According to r2SCAN + SOC, C13H15N3O2S [P-1] has a magnitude of the valence-band spin splitting of 0.00 meV, a VB spin-splitting coefficient α of 0.00 eV Å, a conduction-band spin splitting of 0.00 meV and a spin-splitting coefficient α for conduction electrons of 0.00 eV Å.
At the r2SCAN + SOC level, K2Ti2S5 [C2/c, monoclinic] shows a magnitude of the valence-band spin splitting of 0.00 meV, a VB spin-splitting coefficient α of 0.00 eV Å, a conduction-band spin splitting of 0.00 meV and a spin-splitting coefficient α for conduction electrons of 0.00 eV Å.
At the r2SCAN + SOC level, Na3PaSn2S6 [C2/m, monoclinic] shows a magnitude of the valence-band spin splitting of 0.00 meV, a VB spin-splitting coefficient α of 0.00 eV Å, a conduction-band spin splitting of 0.00 meV and a spin-splitting coefficient α for conduction electrons of 0.00 eV Å.
At the r2SCAN + SOC level, RbSrI2Cl [P4/mmm, tetragonal] shows a magnitude of the valence-band spin splitting of 0.00 meV, a VB spin-splitting coefficient α of 0.00 eV Å, a conduction-band spin splitting of 0.00 meV and a spin-splitting coefficient α for conduction electrons of 0.00 eV Å.
At the r2SCAN + SOC level, NaGaGe2O6 clinopyroxene shows a magnitude of the valence-band spin splitting of 0.00 meV, a VB spin-splitting coefficient α of 0.00 eV Å, a conduction-band spin splitting of 0.00 meV and a spin-splitting coefficient α for conduction electrons of 0.00 eV Å.
According to r2SCAN + SOC, Na2ZnPH [P21/m, monoclinic] has a magnitude of the valence-band spin splitting of 0.00 meV, a VB spin-splitting coefficient α of 0.00 eV Å, a conduction-band spin splitting of 0.00 meV and a spin-splitting coefficient α for conduction electrons of 0.00 eV Å.
According to r2SCAN + SOC, Tl3VSe4 [I-43m, cubic] has a magnitude of the valence-band spin splitting of 0.00 meV, a conduction-band spin splitting of 0.00 meV and a spin-splitting coefficient α for conduction electrons of 0.06 eV Å.
At the r2SCAN + SOC level, LaAgCdF6 [P42nm] shows a magnitude of the valence-band spin splitting of 0.00 meV and a conduction-band spin splitting of 0.00 meV.